r²SCAN+rVV10 shifted to the HSE06 gap gives InGaSe3 in #169 a refractive index at long wavelengths of 2.63, an electronic permittivity of 6.92, a refractive index at 589 nm of 2.88, a birefringence at long wavelengths of 0.055, a birefringence at 589 nm of 0.082 and an onset of direct absorption at 1 per μm of 2.44 eV.
r²SCAN+U+rVV10 shifted to the HSE06 gap gives FeAlBr6 in #8 a refractive index at long wavelengths of 1.86, an electronic permittivity of 3.45, a refractive index at 589 nm of 1.96, a birefringence at long wavelengths of 0.157, a birefringence at 589 nm of 0.226 and a Abbe number of 7.6.
r²SCAN shifted to the HSE06 gap gives K3Mg2PdF9 in #164 a refractive index at long wavelengths of 1.46, an electronic permittivity of 2.15, a refractive index at 589 nm of 1.47, a birefringence at long wavelengths of 0.003, a birefringence at 589 nm of 0.004 and a Abbe number of 71.
r²SCAN+rVV10 shifted to the HSE06 gap predicts that C15H6BrNO3 in #2 has a refractive index at long wavelengths of 1.98, an electronic permittivity of 3.92, a refractive index at 589 nm of 2.16, a birefringence at long wavelengths of 0.677, a birefringence at 589 nm of 0.915 and an onset of direct absorption at 1 per μm of 2.68 eV.
r²SCAN+U+rVV10 shifted to the HSE06 gap gives Cu3NiCl8 in #12 a refractive index at long wavelengths of 2.00, an electronic permittivity of 4.02, a refractive index at 589 nm of 2.13, a birefringence at long wavelengths of 0.268, a birefringence at 589 nm of 0.317 and an onset of direct absorption at 1 per μm of 2.54 eV.
r²SCAN shifted to the HSE06 gap gives Ba2AlTaS6 in #166 a refractive index at long wavelengths of 2.87, an electronic permittivity of 8.26, a refractive index at 589 nm of 3.83, a birefringence at long wavelengths of 0.151, a birefringence at 589 nm of 0.505 and an onset of direct absorption at 1 per μm of 1.83 eV.
r²SCAN shifted to the HSE06 gap predicts that Na4PbSi2S6 in #5 has a refractive index at long wavelengths of 2.25, an electronic permittivity of 5.07, a refractive index at 589 nm of 2.37, a birefringence at long wavelengths of 0.094, a birefringence at 589 nm of 0.110 and a Abbe number of 14.
r²SCAN shifted to the HSE06 gap+SOC gives Bi12TiO20 in I23 a refractive index at long wavelengths of 2.38, an electronic permittivity of 5.68, a refractive index at 589 nm of 2.50, a Abbe number of 15, an onset of direct absorption at 1 per μm of 3.52 eV and a calculated onset above band gap of 0.28 eV. Experimentally, it has a refractive index of 2.56.